First-principles data

When indium sulphide in Imm2 is calculated with hybrid DFT (HSE06), the magnetic moment is 0.00 μB/formula unit.

When Ge$_{2}$VN$_{4}$ in P6$_{3}$/mmc is calculated with DFT (r2SCAN) (remark: the magnetic order is undecided), the magnetic moment is 1.00 μB/formula unit.

We ran AM05 on HfMnCu$_{2}$S$_{4}$ in Fmm2 and found that its magnetic moment is 0.00 μB/formula unit.

We ran r2SCAN+rVV10 on Ga$_{2}$ZnSiAs$_{4}$ in P$\bar{4}$2m and found that its magnetic moment is 0.00 μB/formula unit.

When Ir$_{5}$Mo$_{4}$Ge in P2$_{1}$/m is calculated with DFT (r2SCAN), the magnetic moment is 0.00 μB/formula unit.

We ran DFT (r2SCAN) on Pt$_{2}$Co$_{5}$ in C2/m and found that its magnetic moment is 10.31 μB/formula unit.

We ran DFT (r2SCAN) on NiK$_{3}$O$_{3}$ in C2/m and found that its magnetic moment is 0.00 μB/formula unit.

When Mn$_{3}$Ge in I4/mmm is calculated with PBEsol+SOC (remark: not the ground state), the magnetic moment is 4.67 μB/formula unit.

When Al$_{2}$PdCuZr$_{2}$ in C2/m is calculated with hybrid DFT (HSE06) (remark: another spin order may be lower), the magnetic moment is 2.23 μB/formula unit.

When La5CoGe2 in Pnma is calculated with DFT (r2SCAN), the magnetic moment is 0.00 μB/formula unit.

When SnVS$_{2}$Se$_{2}$ in P$\bar{3}$m1 is calculated with r2SCAN+rVV10 (remark: another spin order may be lower), the magnetic moment is 1.05 μB/formula unit.

When In$_{2}$LiSbO$_{6}$ in Pc is calculated with DFT (r2SCAN), the magnetic moment is 0.00 μB/formula unit.

When Mg$_{4}$NdCa$_{2}$Ge$_{4}$ in Imm2 is calculated with DFT (r2SCAN) (remark: 4f moments left out), the magnetic moment is 0.00 μB/formula unit.

We ran PBE+U on ReCoCa$_{2}$O$_{6}$ in I4/m (remark: doubtful; another spin order may be lower) and found that its magnetic moment is 2.00 μB/formula unit.

When MgPt2 in Fd-3m is calculated with DFT (r2SCAN), the magnetic moment is 0.00 μB/formula unit.

When AlInNi$_{6}$ in P4/mmm is calculated with DFT (r2SCAN), the magnetic moment is 1.69 μB/formula unit.

We ran DFT (PBEsol) on Sc2WCoOs4B2 in P4/mbm and found that its magnetic moment is 0.00 μB/formula unit.

We ran DFT (r2SCAN) on ScTiPt2 in Pmm2 and found that its magnetic moment is 0.00 μB/formula unit.

We ran DFT (PBE) on AlCo$_{4}$Fe$_{3}$ in Im$\bar{3}$m and found that its magnetic moment is 14.19 μB/formula unit.

When Al$_{2}$Fe$_{6}$Zr$_{3}$Hf in P3m1 is calculated with DFT (r2SCAN), the magnetic moment is 0.00 μB/formula unit.

When CdMgTe$_{2}$ in P$\bar{4}$m2 is calculated with r2SCAN+rVV10, the magnetic moment is 0.00 μB/formula unit.

We ran vdW-DF-cx on FeI2 in P-3m1 (remark: in its own antiferromagnetic order) and found that its magnetic moment is 0.00 μB/formula unit.

We ran HSEsol on Al$_{5}$NaK$_{4}$Te$_{10}$ in P1 and found that its magnetic moment is 0.00 μB/formula unit.

When Cs2Na10Pt13Cu10 in C2/m is calculated with DFT (r2SCAN), the magnetic moment is 0.00 μB/formula unit.

When SnGa$_{2}$CdAs$_{4}$ in I$\bar{4}$2m is calculated with r2SCAN+rVV10, the magnetic moment is 0.00 μB/formula unit.

We ran DFT (PBE) on MnFeGe3 in P3m1 and found that its magnetic moment is 0.00 μB/formula unit.

We ran r2SCAN+rVV10 on AuCu3-type UGe$_{3}$ in Pm$\bar{3}$m and found that its magnetic moment is 0.00 μB/formula unit.

We ran DFT (r2SCAN) on Pa$_{3}$Eu$_{4}$O$_{12}$ in P1 and found that its magnetic moment is 27.00 μB/formula unit.

When AlGa$_{3}$O$_{6}$ in Cm is calculated with DFT (r2SCAN), the magnetic moment is 0.00 μB/formula unit.

When GaNi$_{3}$ in Pm$\bar{3}$m is calculated with DFT (PBEsol), the magnetic moment is 0.73 μB/formula unit.

We ran r2SCANh on α-sodium tetrathioantimonate and found that its magnetic moment is 0.00 μB/formula unit.

We ran hybrid DFT (HSE06) on Ag$_{4}$GaIr$_{3}$S$_{8}$O$_{32}$ in C2/m and found that its magnetic moment is 0.00 μB/formula unit.